[r2SCAN] Ru5Co (P-3m1, No. 164), Cu_Co defect, 12.5% Cu doping: average DOS within approximately ±0.4 eV of the Fermi level = 0.843 states/eV per atom, spin polarization near the Fermi level = -5.93 %, cell spin magnetic moment = 11.9 μB, largest atomic spin magnetic moment = 1.903 μB
[r2SCAN] Ni9In2Sb (P4/mmm, No. 123): average DOS within approximately ±0.4 eV of the Fermi level = 0.703 states/eV per atom, spin polarization near the Fermi level = -31.95 %, largest atomic spin magnetic moment = 0.357 μB
[PBEsol] Ta6NiPt (Pm-3, No. 200) (remark: doubtful: the average over energy may be far from the value at the Fermi level itself, and can even change the other way): average DOS within approximately ±0.4 eV of the Fermi level = 0.985 states/eV per atom
[r2SCAN] Ti2MoCo9 (R3m, No. 160), neutral V_Co defect (site 2 of 3), 36-site supercell: average DOS within approximately ±0.4 eV of the Fermi level = 0.795 states/eV per atom, spin polarization near the Fermi level = -56.37 %, cell spin magnetic moment = 19.16 μB, largest atomic spin magnetic moment = 1.486 μB
[rev-vdW-DF2] MgAgZn2Se4 (I-42m, No. 121): average DOS within approximately ±0.4 eV of the Fermi level = 0.507 states/eV per atom
[HSE06] HfTe3 (P21/m, No. 11), Sn_Hf defect, 8.33% Sn doping: average DOS within approximately ±0.4 eV of the Fermi level = 0.297 states/eV per atom
[r2SCAN] ScGaAl (Pnma, No. 62): average DOS within approximately ±0.4 eV of the Fermi level = 0.513 states/eV per atom
[HSE12s] Co3Ni4Al7 (Pm), neutral Co-on-Ni antisite (site 1 of 4), 28-atom cell (remark: doubtful: the cells may be in different spin or electronic states, so their differences needn't come from the stated change): average DOS within approximately ±0.4 eV of the Fermi level = 0.207 states/eV per atom
[TM] Zr3TiMoC5 (Cm, No. 8), neutral V_C defect (site 5 of 5), 30-site supercell: average DOS within approximately ±0.4 eV of the Fermi level = 0.234 states/eV per atom
[HSEsol] La6In2CO (Fm-3m, No. 225), N_C defect, 1-in-4 replacement: average DOS within approximately ±0.4 eV of the Fermi level = 0.400 states/eV per atom
[HSE06] Pt3Ni4Ge4 (P3m1, No. 156), Pd_Pt defect (14-fold site), 1-in-9 replacement: average DOS within approximately ±0.4 eV of the Fermi level = 0.309 states/eV per atom
[PBEsol] SrMnIrAs2 (F222, No. 22): average DOS within approximately ±0.4 eV of the Fermi level = 0.536 states/eV per atom, Hill shear modulus = 32.30 GPa, Hill Young's modulus E_H = 86.04 GPa, Γ-point frequency of the computational cell's topmost phonon branch = 272.9 cm^-1, largest atomic spin magnetic moment = 2.425 μB, Voigt-Reuss-Hill Poisson ratio ν_VRH = 0.332
[v2-sregTM] AgTlO2 (R-3m, No. 166), Au_Ag defect, 25% Au doping: average DOS within approximately ±0.4 eV of the Fermi level = 0.260 states/eV per atom
[r2SCAN] Ru2AlSn (P4/mmm, No. 123): average DOS within approximately ±0.4 eV of the Fermi level = 0.452 states/eV per atom, Hill shear modulus = 117.3 GPa, Hill Young's modulus E_H = 298.0 GPa, Γ-point frequency of the computational cell's topmost phonon branch = 285.7 cm^-1, formation energy referenced to the Pm-3m phases of RuAl and RuSn = -5.134 meV/atom, Voigt-Reuss-Hill Poisson ratio ν_VRH = 0.270
[LDA] Ti4C2SbP (P-6m2, No. 187), neutral Sb_P defect, 32-site supercell: average DOS within approximately ±0.4 eV of the Fermi level = 0.521 states/eV per atom
[AM05] Sr5Pt2Sn (I4/mcm, No. 140): average DOS within approximately ±0.4 eV of the Fermi level = 0.562 states/eV per atom
[r2SCAN] LaAg5Zn7 (C2, No. 5): average DOS within approximately ±0.4 eV of the Fermi level = 0.446 states/eV per atom
[r2SCAN+D3(BJ)] NbSe2 (P63mc, No. 186), uniaxially strained by +1% along [11-20], zero transverse strain: average DOS within approximately ±0.4 eV of the Fermi level = 0.725 states/eV per atom, strain energy per atom = 0.814 meV/atom, uniaxial stress σ (positive in tension) = 1.483 GPa
[r2SCAN] RhCu3 (I4/mmm, No. 139): average DOS within approximately ±0.4 eV of the Fermi level = 0.747 states/eV per atom
[PBEsol] Au4In2SnSb (I4/mmm), Pb substituting for Sn, 1 in 4: average DOS within approximately ±0.4 eV of the Fermi level = 0.401 states/eV per atom
[GFN1-xTB (tight binding)] ordered Sn0.5Si3.5Ge3C (Imm2, No. 44), neutral Cu_i defect, 32-site supercell: average DOS within approximately ±0.4 eV of the Fermi level = 0.249 states/eV per atom
[HSE06+D3(BJ)] Nb2MoReS8 (Imm2, No. 44): average DOS within approximately ±0.4 eV of the Fermi level = 0.350 states/eV per atom
[r2SCAN+rVV10] Pt3Al (I4/mcm, No. 140), Ge_Pt defect (site 1 of 2), 16.7% Ge doping: average DOS within approximately ±0.4 eV of the Fermi level = 0.429 states/eV per atom
[r2SCAN] Nb4Sn3 (I4/mmm), neutral Nb vacancy (10-fold site), 35-atom cell: average DOS within approximately ±0.4 eV of the Fermi level = 0.547 states/eV per atom